Computed values

Task: estimate the r2SCAN+rVV10 result for monoclinic Fe$_{3}$Se$_{4}$.
Answer: mean phonon frequency ⟨ω⟩ for Fe atoms 138 cm-1 and mean phonon frequency ⟨ω⟩ for Se atoms 142 cm-1

Task: estimate the r2SCAN result for stannite CdCu$_{2}$GeSe$_{4}$ (space group I-42m, tetragonal).
Answer: average phonon frequency 142 cm-1, Debye temp. (from avg. phonon frequency) 273 K, maximum phonon gap 46 cm-1, ZPVE 26.5 meV per atom and specific heat at constant volume at 298 K 0.303 J g⁻¹ K⁻¹